* LaVO3 (Pnma, orthorhombic): r²SCAN+U largest altermagnetic band splitting 0.05 eV, average altermagnetic spin splitting 0.010 eV, energy of the lowest non-altermagnetic order relative to the lowest altermagnetic order 9.7 meV per magnetic atom